Computed values

r²SCAN+rVV10 run on Ag2InSnSe4 [Pmn21] finished: shortest In–Se distance = 2.59 Å, shortest Ag–Se distance = 2.64 Å, shortest Sn–Se distance = 2.64 Å
r²SCAN+rVV10 run on Rb2ThPaTe4 [P2/m] finished: shortest Pa–Te distance = 3.16 Å, shortest Th–Te distance = 3.17 Å, shortest Rb–Te distance = 3.58 Å
r²SCAN run on cobalt mercury thiocyanate [I-4, tetragonal] finished: shortest C–N distance = 1.17 Å, shortest C–S distance = 1.63 Å, shortest Co–N distance = 1.92 Å, shortest Hg–S distance = 2.60 Å
r²SCAN run on Au2Ba3Ga4 [C2/m, monoclinic] finished: smallest gallium–gallium separation d_min = 2.49 Å, shortest Au–Ga distance = 2.60 Å, shortest Ba–Au distance = 3.51 Å